First-principles data

crystal	space group	functional	result
W3Al	Fm-3m	MACE-MPA-0 (machine-learned potential)	unit cell volume 251.0 Å³; number of formula units Z 4
LiCoPd2Be14	P3m1	DFT-r2SCAN	volume of the conventional unit cell (18 atoms) 158.0 Å³
CuAu3	Pmmn	WC	unit-cell volume (Z = 2) 128.6 Å³
HgNi4Hf	F-43m	r²SCAN+rVV10	cell volume V 312.8 Å³; number of formula units Z 4
Pt5CuP	P4/mmm	PET-MAD-S 1.6 (machine-learned potential)	unit cell volume 103.6 Å³; number of atoms in the cell 7
LiSrAs	Pnma	vdW-DF-cx	volume of the conventional unit cell 273.2 Å³; number of formula units Z 4
ScYF6	Pmn21	r²SCAN+rVV10	cell volume (16 atoms) 179.5 Å³; volume per atom 11.22 Å³
CuIr	R-3m	PET-OMat-S (machine-learned potential)	cell volume (hexagonal axes, 6 atoms) 80.67 Å³
H2TeO4	P21/c	r²SCAN+rVV10	cell volume V (14 atoms) 131.9 Å³; volume per atom 9.420 Å³
Rb3YB2O6	P-3m1	DFT-r2SCAN	unit cell volume 192.7 Å³; number of formula units Z 1
HoFe4Al8	I4/mmm	DFT-PBE	unit cell volume (26 atoms) 378.6 Å³
Sn4SSe3	P4/mmm	PET-OMat-S (machine-learned potential)	cell volume (8 atoms) 216.7 Å³
Ag2Ir2Ca3SrN2	Pmna	PET-MAD-S 1.6 (machine-learned potential)	conventional cell volume (20 atoms) 409.9 Å³
V6O	P-31m	PET-OMat-S (machine-learned potential)	unit cell volume 110.4 Å³; number of formula units Z 1
Pd2Pt3	R-3m	DFT-r2SCAN	unit cell volume (hexagonal axes) 226.8 Å³; number of formula units Z 3
In4PSb3	P3m1	DFT-HSE06	unit cell volume 261.0 Å³; number of formula units Z 1; volume per atom 32.62 Å³
MoWO6	Imma	MACE-MPA-0 (machine-learned potential)	unit-cell volume 466.1 Å³; number of formula units Z 4
PbReO4Cl	Cm	r²SCAN+rVV10	unit cell volume 245.3 Å³; number of atoms in the cell 14
ordered CdSe0.5Te0.5	R3m	DFT-PBE	unit cell volume (hexagonal axes) 397.2 Å³; number of atoms in the cell 12
ordered MnSn0.5Ge0.5	I4mm	MACE-MPA-0 (machine-learned potential)	unit cell volume 132.7 Å³; number of atoms in the cell 8
B8AsP3Sb4	C2	DFT-PBEsol	volume of the unit cell 469.4 Å³; number of formula units Z 2; volume per atom 14.67 Å³
AlSbO4	P2/c	DFT-PBE	unit-cell volume 124.3 Å³; number of formula units Z 2
MoTiSi	P-62m	PET-OMat-S (machine-learned potential)	volume of the unit cell (9 atoms) 136.5 Å³
SnThK2SeS3	Pm	PET-OMat-S (machine-learned potential)	unit cell volume 235.8 Å³; number of atoms in the cell 8